Calculated properties

compound; symmetry; theory; V_zz(Pb) [×10²¹ V/m²]; asymmetry parameter of the electric field gradient at Pb
EuPb3; Pm-3m; r2SCAN meta-GGA; 31.9; 0.03